Calculated properties

When TiO2 [Pnma] is calculated with GFN1-xTB (tight binding) (remark: doubtful: it relaxed to a cell whose proportions differ from the given one's by over 8%), the cell volume is 178.2 Å³, the number of atoms in the cell is 12 and the volume per atom is 14.85 Å³.
When hexagonal Mg3Zn [#194] is calculated with SevenNet-l3i5 (machine-learned potential), the cell volume is 162.3 Å³ and the number of formula units Z is 2.